Computed values

Fe₂Cr₃O₁₂ in #14 was studied in LDA+U (remark: not the ground state; doubtful: the cell isn't fully relaxed), where its atomic volume equals 13.2 Å³ per atom.
Within r2SCAN+rVV10, C₂₀H₁₆Cu₂N₄O₂₁V₈ in #2 is found to have a n(N 2p) per atom summed over filled states of 3.4, an occupied N 2p band centre relative to the VBM of -6.07 eV, a n(H 1s) per atom summed over filled states of 0.7, an occupied H 1s band centre relative to the VBM of -7.07 eV, a n(Cu 3d) per atom summed over filled states of 9.2 and an occupied Cu 3d band centre relative to the VBM of -3.42 eV.
Within DFT-HSE06, Ca2MgAl2Si3O12 in P1 is found to have a calculated direct band gap of 6.93 eV and a calculated electronic band gap E_g with SOC included of 6.90 eV.
Within r2SCAN shifted to the HSE06 gap, ZnAl₂Se₄ in #121 is found to have a refractive index n (λ → ∞) of 2.39, an optical dielectric constant of 5.69, a refractive index at 589 nm of 2.51, a birefringence Δn at long wavelengths of 0.016, an optical anisotropy Δn (589 nm) of 0.016 and an Abbe number of 15.
Within DFT-HSE06, a N_O-N_O pair in bixbyite Sc₂O₃ (remark: the host may rearrange around N_O–N_O(+4)) is found to have a binding energy E_b (positive if bound) for Fermi level at the host's own trapped hole's level of -1.74 eV.
Y₃GaInN₅ in #44 was studied in DFT-r2SCAN, where its atomic volume equals 13.4 Å³ per atom.
KCa2Br5 in Immm was studied in DFT-HSE06, where its calculated E_gap equals 4.93 eV.
Within r2SCAN with HSE06 band edges, Caᵢ in monoclinic CaGa₂O₄ (remark: further charges may be stable) is found to have a charge-state transition level (2+/+) referenced to the VBM of 4.69 eV, a charge-state transition level (2+/+) under the CBM of 0.19 eV, a charge-state transition level (+/0) referenced to the VBM of 4.83 eV and a charge-state transition level (+/0) under the CBM of 0.05 eV.
Within DFT-r2SCAN, LiLu2Se3 in Immm is found to have a formation energy of -1.87 eV atom⁻¹.
Within DFT-r2SCAN, PrRh₃B₂ in #191 is found to have an energy of the highest-frequency phonon mode of 77 meV.
Within DFT-r2SCAN, LuAuSi in #187 is found to have a Drude plasma energy ħΩ_p of 2.08 eV, a root mean square (RMS) electron velocity on the Fermi surface of 4.94 ×10⁵ m/s, a ρ·λ of 71.8 ×10⁻¹⁶ Ω m², a lowest plasma frequency ω_p of 1.65 eV, a highest plasma frequency ω_p in any direction of 2.26 eV and a ρλ product along the best axis of 68.4 ×10⁻¹⁶ Ω m².
Fe₃PtNi₁₂ in #47 was studied in PBEsol+DMFT, where its maximum long-time d-shell magnetic moment in the paramagnetic phase equals 2.530 μB and its largest instantaneous d-shell magnetic moment equals 2.753 μB.
BaSn₀.₂₅Ti₀.₇₅O₃/K₀.₅Na₀.₅TaO₃ on BaSn₀.₂₅Ti₀.₇₅O₃(001) was studied in a dielectric-dependent hybrid + SOC (remark: this method failed a lab check: barrier for electrons), where its conduction band offset (K₀.₅Na₀.₅TaO₃ relative to BaSn₀.₂₅Ti₀.₇₅O₃) equals 0.301 eV.
Within DFT-r2SCAN, Ca₂Yb(BO₃)₂ in #12 is found to have a n(Yb 5d) per atom summed over filled states of 1.0, an occupied Yb 5d band centre relative to E_F of -7.52 eV, an occupied Yb 4f band centre relative to E_F of -0.14 eV, a n(B 2p) per atom summed over filled states of 1.1 and an occupied B 2p band centre relative to E_F of -8.72 eV.
Within r2SCAN with HSE06 band edges, N_O in grossular (Ca₃Al₂Si₃O₁₂) (at the chemical potential limit most favorable to the defect) is found to have a defect formation energy E^f for a mid-gap Fermi level of 1.99 eV.
PbCo₃(P₂O₇)₂ in #14 was studied in r2SCAN+U and HSE06, where its highest polar LO phonon frequency equals 1218 cm-1.